Computed values

Lu2O3(110)/Fe(110) junction by r2SCAN+rVV10 (remark: an idealized interface; this method failed its lab check) -> frozen-ion A/C of the interface -0.7 m²/F, added EOT (electronic response only) -0.3 Å
TeO2(101)/Pd(110) junction by r2SCAN+rVV10 (remark: an idealized interface; this method failed its lab check) -> frozen-ion A/C of the interface -1.8 m²/F, added EOT (electronic response only) -0.6 Å